DFT results

InAu3Se2 (Pmmm) was studied in LDA, where its unit cell volume (6 atoms) equals 141.0 Å³ and its volume per atom equals 23.50 Å³.
orthorhombic KCd2InTe2Se2 (Fmm2) was studied in HSE, where its unit cell volume equals 1107 Å³ and its number of atoms in the cell equals 32.
Within GGA-PBE, orthorhombic Na3BiO4 (Cmmm) is found to have a unit cell volume (Z = 2) of 221.0 Å³ and a volume per atom of 13.81 Å³.
MgNb3O6 (C2/m) was studied in r²SCAN, where its unit cell volume equals 466.0 Å³, its number of atoms in the cell equals 40 and its volume per atom equals 11.65 Å³.
trigonal Ge2Ga2Te5 (P-3m1) was studied in rev-vdW-DF2, where its unit cell volume equals 244.4 Å³ and its number of formula units Z equals 1.
Within r2SCAN+rVV10, monoclinic ZrIr2Co (C2/m) is found to have a unit cell volume of 115.8 Å³ and a number of atoms in the cell of 8.
vacancy-ordered double perovskite Rb2PdBr6 (Fm-3m) was studied in r2SCAN+rVV10, where its unit cell volume equals 1095 Å³ and its number of formula units Z equals 4.
Within MACE-MPA-0 (machine-learned potential), cubic cadmium selenide (Fm-3m) is found to have a unit cell volume of 189.3 Å³ and a number of formula units Z of 4.